DFT results

PBEsol gives hexagonal La2O3 in P-3m1 (+2% uniaxial strain along [1-100]) a strain energy per atom of 1.727 meV/atom and an axial stress under uniaxial loading (tensile positive) of 1.758 GPa.